{"compound": "tetragonal La-Co-Ga compound La4Co3Ga16", "space_group": "No. 123", "method": "DFT (r2SCAN)", "unscreened plasma frequency [eV]": 2.44, "root-mean-square Fermi velocity [×10⁵ m/s]": 4.76, "λ × ρ0 [×10⁻¹⁶ Ω m²]": 41.3, "minimum unscreened plasma frequency [eV]": 1.44, "largest intraband plasma frequency [eV]": 2.81, "best-axis ρλ [×10⁻¹⁶ Ω m²]": 31.8}
{"compound": "hexagonal Zr6CoAs2 (zirconium cobalt arsenide)", "space_group": "No. 189", "method": "DFT (r2SCAN)", "formation energy [eV atom⁻¹]": -0.78}
{"compound": "tetragonal V2SiO5", "space_group": "No. 141", "system": "(0 0 1) surface", "method": "DFT (r2SCAN)", "γ_surf [J m-2]": 1.38}
{"compound": "monoclinic Ba5Cd2Sb4O2", "space_group": "No. 12", "method": "r2SCAN+rVV10", "conduction-band effective mass along b [m0]": 0.14, "electron effective mass at 2° from [10−1] [m0]": 0.78, "me* at 22° from the ab-plane normal [m0]": 2.2}
{"compound": "tetragonal thorium silicate", "space_group": "No. 141", "method": "r2SCAN+rVV10", "highest AO figure of merit for longitudinal acoustic waves [10⁻¹⁵ s³/kg]": 0.88, "maximum n⁷p²/(ρv) for Brillouin scattering [10⁻⁹ m² s/kg]": 50.0, "pressure derivative of the average refractive index (dn/dP) [10⁻³ per GPa]": 0.56, "maximum stress-optic coefficient [per TPa]": 18.67}
{"compound": "rhombohedral Li3BO", "space_group": "No. 166", "system": "spin-orbit: if heavy", "method": "r2SCAN with the coupling to phonons", "γ (r2SCAN, with SOC correction if any) [mJ/(mol K²)]": 0.99}
{"compound": "trigonal CdFe2I6Cl2", "space_group": "No. 147", "method": "r2SCAN+U+rVV10 shifted to the HSE06 gap", "calculated absorption onset relative to the band gap [eV]": 0.19, "lowest photon energy with direct absorption coefficient α_dir ≥ 10 μm⁻¹ [eV]": 2.40, "absorption coefficient at 589 nm from direct transitions [per μm]": 0.00, "photovoltaic efficiency limit of a 0.5 μm film from direct optical transitions [%]": 15.5}
{"compound": "Co3O3(PO4)", "space_group": "R3m", "method": "r2SCAN+U", "energy separation to the next valence band of the same spin [eV]": 0.07}
{"compound": "triclinic Zr2ON2", "space_group": "No. 1", "system": "N-site S (S_N), site 1a at 0.49 0.8 0.52, in the growth that favours it most", "method": "r2SCAN with HSE06 band edges", "defect formation energy with EF halfway between the VBM and CBM [eV]": 1.56}
{"compound": "triclinic C8H10INO", "space_group": "No. 2", "method": "r2SCAN+D3(BJ)-ATM", "mean atomic volume [Å³/atom]": 10.3}
{"compound": "Ia-3 La2O3(110) on P31c Si3N4(10-10)", "method": "r2SCAN+rVV10", "work of separation [J m-2]": 2.50, "shortest interatomic distance across the interface [Å]": 1.63, "interfacial dipole [eV]": -3.03}
{"compound": "orthorhombic Nb-Ni-Rh compound NbNi2Rh", "space_group": "No. 59", "method": "DFT (r2SCAN)", "abs(CQ) for Ni [MHz]": 2.11, "highest-frequency Ni NQR line [MHz]": 1.08, "EFG Vzz (Rh) [×10²¹ V/m²]": 8.95, "electric field gradient asymmetry η at the rhodium nucleus": 0.16}
{"compound": "monoclinic Ca-Rh-Cu compound Ca2RhCu", "space_group": "No. 11", "method": "DFT (r2SCAN)", "average partial charge on calcium by Bader partitioning [e]": 1.30, "average partial charge on rhodium by Bader partitioning [e]": -1.70, "average partial charge on copper by Bader partitioning [e]": -0.90}
{"compound": "tetragonal Ta-Ni-Al compound Ta4NiAl", "space_group": "No. 97", "method": "DFT (r2SCAN)", "density of electronic states g(E) within roughly 0.2 eV on either side of the Fermi level [states/eV per atom]": 0.903, "intraband plasma frequency ωp (isotropic average) [eV]": 3.186, "ωp (basal plane) [eV]": 3.187, "c-axis unscreened plasma energy [eV]": 3.184, "bulk resistivity × MFP, directional mean [10⁻¹⁶ Ω m²]": 12.34, "ρ0λ within the basal plane [10⁻¹⁶ Ω m²]": 11.87}
{"compound": "tetragonal FrAmSe4 (francium americium selenide)", "space_group": "No. 125", "method": "r2SCAN+rVV10", "m(Am) [μB]": 6.12, "m(Se) [μB]": -0.06}
{"compound": "rhombohedral MgInGaHfO6", "space_group": "No. 146", "method": "DFT (r2SCAN)", "ρ_calc [g/cm^3]": 7.127, "avg. NN distance rNN [Å]": 2.016, "unit-cell edge length a [Å]": 5.266, "c lattice constant [Å]": 14.06, "mean bond length at the Ga site for 6-fold coordination [Å]": 2.017, "mean bond length at the In site for 6-fold coordination [Å]": 2.204}
{"compound": "ScPd2Ga", "space_group": "P63/mmc", "method": "hybrid DFT (HSE06)", "calculated E_gap [eV]": 0.00}
{"compound": "tetragonal Li2AgBiS4 (lithium silver bismuth sulfide)", "space_group": "No. 121", "method": "r2SCAN+D4", "directional harmonic mean hole mass ⟨1/mh*⟩⁻¹ [m0]": 0.777}
{"compound": "palmierite-type Ba3V2O8(0001) with a hexagonal NbN(10-10) overlayer, coincidence cell 2", "method": "r2SCAN+rVV10 with HSE06 band edges", "remark": "this method failed a lab check: a barrier's change between two metals on one substrate", "Schottky barrier Φn [eV]": 4.43, "Schottky barrier Φp [eV]": 0.909}
{"compound": "rhombohedral BaSrS2 (barium strontium sulfide)", "space_group": "No. 166", "method": "r2SCAN+SOC", "VB split-off energy [eV]": 0.12, "spin splitting of the valence band [meV]": 0.00, "valence-band linear Rashba/Dresselhaus spin-splitting coefficient [eV Å]": 0.00, "spin-orbit-induced spin splitting in the conduction band [meV]": 0.00, "conduction-band spin-splitting coefficient α [eV Å]": 0.00}
{"compound": "monoclinic BaAu2GeSe2S2", "space_group": "No. 5", "method": "r2SCAN+rVV10", "Pugh's ratio B/G": 3.04, "longitudinal sound velocity [km/s]": 2.80, "speed of sound (transverse waves) [km/s]": 1.34, "average elastic wave velocity vm [km/s]": 1.50, "θ_Debye [K]": 151, "amorphous limit of the lattice thermal conductivity [W m⁻¹ K⁻¹]": 0.35}
{"compound": "Y5Si1.5Sn1.5", "space_group": "No. 193", "system": "randomly mixed alloy", "method": "DFT (r2SCAN)", "heat of mixing [meV/atom]": 18.5, "interaction parameter Ω [eV per shared site]": 0.198, "total spin moment per atom [μB per atom]": 0.04, "ρ_calc [g/cm^3]": 5.17, "relative excess volume V^E/V_Vegard [%]": 0.2}
{"compound": "SiCl4", "space_group": "P21/c", "method": "r2SCAN+rVV10", "mh* at 2° from [101] [m0]": 6.5, "effective mass of holes in the b direction [m0]": 8.3, "mh* along [10−1] [m0]": 8.9}
{"compound": "tetragonal Zr3P (zirconium phosphide)", "space_group": "No. 86", "system": "no spin", "method": "DFT (r2SCAN)", "ρ_calc [g/cm^3]": 6.41, "cohesive energy Ec [eV atom⁻¹]": 6.06, "density of states at the Fermi energy [per eV per atom]": 0.717}